Simulation summary

Sr2Ta2O7 (Cmc21); r²SCAN; αe 3.54; electron polaron stabilization energy 221 meV; polaron-renormalized electron effective mass 2.1 m0; Fröhlich coupling constant α for holes 5.77; average longitudinal optical (LO) phonon energy 60 meV
DyTe2Tl (R-3m); r²SCAN+rVV10 and r²SCAN; αe 1.87; electron polaron stabilization energy 30 meV; Fröhlich coupling constant α for holes 0.831; hole-polaron binding energy Eb 13 meV; hole-polaron mass m_pol 0.23 m0; average longitudinal optical (LO) phonon energy 16 meV